Calculated properties

orthorhombic CaAu in Pnma, orthorhombic was studied in PBE, where its magnetic moment equals 0.00 μB/formula unit.